Simulation summary

Task: estimate the r²SCAN shifted to the HSE06 gap result for Zn2ScSbO6 (space group R3).
Answer: refractive index at long wavelengths 1.96, electronic permittivity 3.85, refractive index at 589 nm 2.00, birefringence at long wavelengths 0.029, birefringence at 589 nm 0.030 and Abbe number 40

Task: estimate the r2SCAN meta-GGA result for AlPtSc2 (space group #225).
Answer: bulk modulus 114 GPa